VFeIr6 (space group P4/mmm, #123), 193Ir Mössbauer effect by r2SCAN meta-GGA => ⟨δ⟩ relative to Ir metal 0.56 mm/s